Formula & Space group & Functional & Result \\
\hline
ZrBeSi (zirconium beryllium silicide) & P6₃/mmc, #194 & anisotropic Eliashberg theory in r²SCAN & Tc (anisotropic Eliashberg, r2SCAN) 0.0 K \\
V₃Re intermetallic & Pm-3n, #223 & DFT (PBE) & ρ_calc 10.11 g/cm³; E_hull (compound itself excluded from the hull) 85 meV/atom; cohesive energy Ec 6.18 eV/atom; total DOS at the Fermi energy 1.03 per eV per atom \\